DFT results

r2SCAN+rVV10 predicts that 4H-indium antimonide (space group P6_3mc, #186) has a density of 5.67 g cm⁻³, an energy above the lowest-energy combination of other phases of -180 meV/atom and a cohesive energy of 2.92 eV per atom. Experimentally, InSb (zinc blende, F-43m) has a density of 5.74 g/cm³ (solid at melting point). Experimentally, InSb (zincblende, F-43m) has a cohesive energy of 538 kJ/mol (heat of atomization at 298 K, from thermochemical data).
r2SCAN+rVV10 predicts that hafnium aluminum tantalum zirconium oxide glass (Al/(Hf+Al+Ta+Zr) = 0.16, Ta/(Hf+Al+Ta+Zr) = 0.08, Zr/(Hf+Al+Ta+Zr) = 0.05) (remark: a learned potential made the glass) has a density of 8.43 g cm⁻³.
r2SCAN+rVV10 predicts that CeLaH2Br4 (space group P-6m2, #187) has a density of 4.99 g cm⁻³.
r²SCAN gives glassy Zr-Ni (24 at.% Ni, balance Zr) (remark: a learned potential made the glass) a density of 6.92 g cm⁻³.
r2SCAN+U gives TiLuO3 (space group Cc, #9) a density of 7.50 g cm⁻³ and an energy above the lowest-energy combination of other phases of 34 meV/atom.
r²SCAN gives Al2SbBi (space group P-4m2, #115) a density of 5.186 g cm⁻³, an average nearest-neighbor distance of 2.704 angstrom, an a-axis length of 4.433 angstrom, a c of 6.269 angstrom and a ⟨d⟩ from the Al site to its 4 NNs of 2.715 angstrom.
r2SCAN+rVV10 gives As-Se-Te glass (34 at.% Se and 16 at.% Te, balance As) (remark: a learned potential made the glass) a density of 4.764 g cm⁻³, a modulus of elasticity in tension of 17.129 GPa, a CN_avg of 2.510, an avg. bond length of 2.498 angstrom and a formation energy per atom of 0.028 eV per atom.
r²SCAN gives AuRh5Se8 (space group F-43m) (remark: elastically unstable) a density of 7.86 g cm⁻³.
r2SCAN+rVV10 predicts that WMnSiS6 (space group P3m1, #156) has a density of 4.65 g cm⁻³, an energy above the lowest-energy combination of other phases of 46 meV/atom and a cohesive energy of 4.68 eV per atom.
r2SCAN+rVV10 predicts that tantalum germanium hafnium oxide glass (Ge/(Ta+Ge+Hf) = 0.4, Hf/(Ta+Ge+Hf) = 0.16) (remark: a learned potential made the glass) has a density of 6.374 g cm⁻³, a modulus of elasticity in tension of 80.981 GPa, a cation coordination number (mean) of 5.147, an avg. bond length of 1.915 angstrom and a formation energy per atom of -2.627 eV per atom.
r²SCAN gives Al6Rh5Fe (space group Immm, #71) a density of 7.85 g cm⁻³, an energy above the lowest-energy combination of other phases of 2 meV/atom, a cohesive energy of 5.46 eV per atom and a DOS at EF of 0.18 per eV per atom.
r2SCAN+rVV10 gives gallium zinc indium tin oxide glass (Zn/(Ga+Zn+In+Sn) = 0.18, In/(Ga+Zn+In+Sn) = 0.08, Sn/(Ga+Zn+In+Sn) = 0.08) (remark: a learned potential made the glass) a density of 5.588 g cm⁻³, a modulus of elasticity in tension of 108.047 GPa, a cation coordination number (mean) of 4.701, an avg. bond length of 1.948 angstrom and a formation energy per atom of -1.899 eV per atom.